Within r2SCAN+rVV10, Ti2Zn3Al3 (Pmmm) is found to have an energy width of the hyperbolic regime of 0.00 eV, a chroma √(a*² + b*²) of 4, a CIE L* of 77, an a* value of -2, a CIE b* of 4 and a lowest principal plasma energy of 4.70 eV. Pa2Co6B (Fm-3m) was studied in r2SCAN, where its energy width of the hyperbolic regime equals 0.00 eV, its chroma √(a*² + b*²) equals 2, its CIE L* equals 77.5, its a* value equals 2, its CIE b* equals -2 and its lowest principal plasma energy equals 2.99 eV. Ag2CdIn (Pmm2) was studied in r2SCAN, where its energy width of the hyperbolic regime equals 0.00 eV, its chroma √(a*² + b*²) equals 2, its CIE L* equals 90, its a* value equals 1, its CIE b* equals 2 and its lowest principal plasma energy equals 7.73 eV. Within r2SCAN, Mn3Co4Ge6 (Cmm2) is found to have an energy width of the hyperbolic regime of 0.00 eV, a chroma √(a*² + b*²) of 4, a CIE L* of 76, an a* value of 1, a CIE b* of 4 and a lowest principal plasma energy of 1.83 eV.